Calculated properties

Q: What does r2SCAN give for MoNb3Ta4C6 (space group Pm, No. 6)?
A: The conventional cell volume is 170.9 Å³ and the number of atoms in the cell is 14.

Q: What does LDA give for CaSnO3 (space group Cmcm)?
A: The conventional cell volume is 234.9 Å³ and the number of formula units Z is 4.

Q: What does r²SCAN+U+rVV10 give for FeBrCl2 (space group C2/c, No. 15)?
A: The conventional cell volume (16 atoms) is 362.1 Å³.

Q: What does r2SCAN give for Na2PtH6 (space group Fm-3m)?
A: The conventional cell volume is 383.4 Å³ and the number of atoms in the cell is 36.

Task: estimate the r2SCAN result for Al2CaC2 (space group P63/mmc, No. 194).
Answer: conventional cell volume (10 atoms) 130.0 Å³

Task: estimate the r2SCAN result for Ca3Ni6Sb4As2 (space group Immm).
Answer: conventional cell volume (Z = 2) 565.2 Å³ and volume per atom 18.84 Å³

Q: What does r2SCAN give for Al5GaN5As (space group P1)?
A: The conventional cell volume is 146.0 Å³ and the number of atoms in the cell is 12.

Q: What does HSE06 give for Sr2AlVO6 (space group Fm-3m)?
A: The conventional cell volume (Z = 4) is 433.4 Å³.

Task: estimate the r²SCAN+D3(BJ)-ATM result for Ba4P2ClBr (space group P2/m, No. 10).
Answer: conventional cell volume 288.6 Å³ and number of formula units Z 1

Task: estimate the r2SCAN result for PbKF3 (space group R3c, No. 161).
Answer: conventional cell volume (hexagonal axes) 576.9 Å³ and number of atoms in the cell 30

Q: What does PET-OMat-S (machine-learned potential) give for Au3Cs3P2 (space group R-3m, No. 166)?
A: The conventional cell volume (hexagonal axes, 24 atoms) is 819.1 Å³.

Q: What does WC give for TaFeLaBaO6 (space group I-4, No. 82)?
A: The conventional cell volume is 260.2 Å³ and the number of formula units Z is 2.

Q: What does PBEsol give for In2PAs (space group P3m1)?
A: The conventional cell volume is 213.4 Å³ and the number of atoms in the cell is 8.

Q: What does r2SCAN give for L21 SnCo2Lu?
A: The conventional cell volume (Z = 4) is 258.1 Å³.

Q: What does r2SCAN give for RhCoMnSb (space group F-43m, No. 216)?
A: The conventional cell volume (16 atoms) is 234.7 Å³.

Q: What does r2SCAN give for CuPd4Ca2Sb3 (space group P-4m2, No. 115)?
A: The conventional cell volume is 211.3 Å³ and the number of atoms in the cell is 10.